When NdBiO2Br2 [P4mm, no. 99] (temperature: 300, mass of: Br, mass: 35.5) is calculated with Boltzmann equation in the hybrid HSE06+D3, with Br's mass set to 35.5 (remark: relaxed again to a c axis 9% shorter than its try's), the κ_C/(κ_P + κ_C) at T = 300 K (phonon BTE, HSE06, mass substitution on one element) is 3.28 %, the Γ_4ph/Γ_total of heat-carrying modes (300 K, BTE, HSE06, modified mass for one element) is 7.4 %, the κ_L-weighted median phonon MFP at 300 K (HSE06 BTE, one element's atomic mass modified) is 14.6 nm, the a-axis lattice thermal conductivity at 300 K (BTE, HSE06, atomic mass of one element modified) is 5.32 W/(m·K), the lattice thermal conductivity along the b axis at 300 K from the Boltzmann transport equation in HSE06 with the atomic mass of one element changed is 5.32 W/(m·K) and the c-axis lattice thermal conductivity κ_l at T = 300 K from Boltzmann transport with the HSE06 hybrid functional and a modified mass for one element is 1.05 W/(m·K).